DFT results

r²SCAN+rVV10 shifted to the HSE06 gap predicts that RbCuTe in C2/m has a n∞ of 2.36, an ε∞ of 5.58, a refractive index n (λ = 589 nm) of 2.60, a birefringence in the long-wavelength limit of 0.465, a birefringence at 589 nm of 0.620 and an energy at which direct absorption first reaches 1 per micrometre of 1.73 eV.